Calculated properties

r2SCAN run on calcium nickel zinc antimonide Ca₂Ni₄ZnSb₃ (No. 115) finished: N(EF) with SOC = 0.50 per eV per atom
r2SCAN run on intermetallic TiNiRhPt (No. 47) finished: N(EF) with SOC = 0.36 per eV per atom, binding energy per atom relative to free atoms (SOC included) = 5.66 eV/atom